[PBEsol] InGa4PSb4 (I-4) (remark: without LO-TO splitting): top optical phonon = 328 cm⁻¹
[HSE06] trigonal actinium oxide (#164), at 16 GPa (remark: without LO-TO splitting): top optical phonon = 462 cm⁻¹
[r2SCAN+rVV10] Cd4Te3S (Pmm2) (remark: without LO-TO splitting): top optical phonon = 259 cm⁻¹
[PET-OMat-S (machine-learned potential)] CdMgZn2Te4 (I-4) (remark: without LO-TO splitting): top optical phonon = 237 cm⁻¹
[r2SCAN+U] orthorhombic YMnFeO5 (#55) (remark: without LO-TO splitting): top optical phonon = 782 cm⁻¹
[PET-MAD-S 1.6 (machine-learned potential)] trigonal ordered Mg0.25Zn0.75S0.75Te0.25 (#156) (remark: without LO-TO splitting): top optical phonon = 367 cm⁻¹
[r2SCAN+rVV10] orthorhombic SrSn3Se4 (#65) (remark: has imaginary modes; without LO-TO splitting): top optical phonon = 157 cm⁻¹
[r²SCAN] orthorhombic LaYGa2O6 (#26) (remark: without LO-TO splitting): top optical phonon = 693 cm⁻¹
[HSE06] tetragonal Au4CuGaAs (#123) (remark: doubtful: it relaxed to a cell whose proportions differ from the given one's by over 8%; without LO-TO splitting): top optical phonon = 162 cm⁻¹
[PET-MAD-S 1.6 (machine-learned potential)] rhombohedral scandium(III) telluride (#167) (remark: without LO-TO splitting): top optical phonon = 261 cm⁻¹
[EAM (force field)] trigonal Ni3CuAl6 (#156) (remark: without LO-TO splitting): top optical phonon = 314 cm⁻¹
[rVV10] tetragonal ordered Ti2Sn0.5Ge0.5AsTe2 (#121), at 3 GPa (remark: without LO-TO splitting): top optical phonon = 260 cm⁻¹
[r²SCAN] Pb4TiO6 (Cc) (remark: without LO-TO splitting): top optical phonon = 747 cm⁻¹
[PBEsol] tetragonal BaGeAs2 (#122) (remark: without LO-TO splitting): top optical phonon = 264 cm⁻¹
[r²SCAN] tetragonal ZrPt2Zn (#123) (remark: without LO-TO splitting): top optical phonon = 209 cm⁻¹
[PBEsol] tetragonal Mn3FePt4 (#123) (remark: not the ground state; without LO-TO splitting): top optical phonon = 260 cm⁻¹
[SG4] tetragonal vanadium diantimonide (#140) (remark: without LO-TO splitting): top optical phonon = 246 cm⁻¹
[PET-OMat-S (machine-learned potential)] TiCoNi2Al2 (Cmmm) (remark: without LO-TO splitting): top optical phonon = 330 cm⁻¹
[r²SCAN] PbCd2SeTe2 (Cm), +1.5% uniaxial strain along [010] (remark: without LO-TO splitting): top optical phonon = 179 cm⁻¹
[r²SCAN] monoclinic Zn3Se2S (#9) (remark: without LO-TO splitting): top optical phonon = 308 cm⁻¹
[r²SCAN] CaMnAl6 (P4/mmm) (remark: doubtful; without LO-TO splitting): top optical phonon = 385 cm⁻¹
[vdW-DF3-opt2] trigonal platinum diselenide (#164) (remark: without LO-TO splitting): top optical phonon = 213 cm⁻¹
[PBEsol] Ga4AlSbAs4 (R3m) (remark: without LO-TO splitting): top optical phonon = 339 cm⁻¹
[r2SCAN+U] cubic potassium hexafluoronickelate(IV) (#225) (remark: without LO-TO splitting): top optical phonon = 656 cm⁻¹ [experiment: highest zone-centre phonon 658 cm⁻¹ (nu3 Ni-F stretch)]
[r2SCAN+rVV10] trigonal BaMg2Bi2 (#164) (remark: without LO-TO splitting): top optical phonon = 233 cm⁻¹
[r²SCAN] monoclinic SrIrO3 (remark: has imaginary modes; without LO-TO splitting): top optical phonon = 649 cm⁻¹
[SevenNet-0 (machine-learned potential)] orthorhombic Ti2NbMoAl4 (#47) (remark: doubtful: it relaxed to a cell whose proportions differ from the given one's by over 8%; without LO-TO splitting): top optical phonon = 297 cm⁻¹
[PBEsol] monoclinic Nb2IrAl5 (#12) (remark: without LO-TO splitting): top optical phonon = 381 cm⁻¹
[PBEsol] Au6As2O6SeS (R3), on the lattice of Ag6As2O6SeS (remark: without LO-TO splitting): top optical phonon = 1036 cm⁻¹
[r²SCAN] hexagonal zirconium nitride (#189) (remark: without LO-TO splitting): top optical phonon = 685 cm⁻¹
[PET-OMat-S (machine-learned potential)] hexagonal thallium cobalt trichloride (#194), -0.8% biaxial strain in the (10-10) plane (remark: without LO-TO splitting): top optical phonon = 255 cm⁻¹
[r²SCAN] monoclinic Sr4GeN4 (#15) (remark: without LO-TO splitting): top optical phonon = 645 cm⁻¹